First-principles data

L21 AlCo2Ti by r²SCAN => lattice constant a 5.799 Å [experiment: a = 5.847 Å (L2_1 (Heusler))]